DFT results

## NaAg2OsBr8 (space group P2/m)
r2SCAN+rVV10 results
Ag 4d PDOS per atom integrated over occupied states: 9.8
centre of gravity of the occupied Ag 4d states with respect to the Fermi energy: -2.84 eV
Os 5d PDOS per atom integrated over occupied states: 6.2
centre of gravity of the occupied Os 5d states with respect to the Fermi energy: -3.58 eV
Br 4p PDOS per atom integrated over occupied states: 5.3
centre of gravity of the occupied Br 4p states with respect to the Fermi energy: -2.77 eV